With r2SCAN+rVV10, we obtain for WB2S4 (P-6) a total spin moment per formula unit of 0.00 μB. Calculations on Pb12Ti10NbTcO36 (Fmm2) with r²SCAN yield a total magnetic moment of 0.00 μB per formula unit. Calculations on Ta2Ni21B6 (Fm-3m) with PBE yield a magnetic moment of 0.00 μB/formula unit. Calculations on Sn5SbTe4 (I4/mmm) with r2SCAN+rVV10 yield a total spin moment of 0.00 μB/formula unit. Calculations on CoCu2In2 (P3m1) with PBEsol+SOC (remark: doubtful) yield a magnetic moment per formula unit of 0.40 μB. With HSEsol, we obtain for Sr3HgGa8(SeO3)16 (P1) a magnetic moment per formula unit of 0.00 μB. With r²SCAN, we obtain for Li2SrTiO4 (I-42m) a total spin moment of 0.00 μB/formula unit. With r2SCAN+rVV10, we obtain for Na2Mg3Cl8 (R-3m) a magnetic moment of 0.00 μB per formula unit.